DFT results

r2SCAN+U run on Rb2NaFeF6 (Fm-3m) finished: density = 4.01 g/cm³, energy above competing phases = -49 meV/atom
r2SCAN meta-GGA run on hexagonal CaNb4Fe8 (P6/mmm, No. 191) finished: density = 7.41 g/cm³, cohesive energy = 4.92 eV/atom, states at Fermi level = 0.648 per eV per atom
r2SCAN meta-GGA run on Mg2NbN3 (C2/m) finished: electronic permittivity = 8.35, lowest optical vibration at Γ = -82 cm⁻¹, highest vibration at Γ, with the longitudinal shift = 716 cm⁻¹
RPBE run on cubic GdMgPd2 (Fm-3m, No. 225), compare: mixture finished: volume in RPBE = 20.41 Å³ per atom, formation energy in RPBE = -0.749 eV per atom, largest moment on an atom in RPBE = 6.97 μB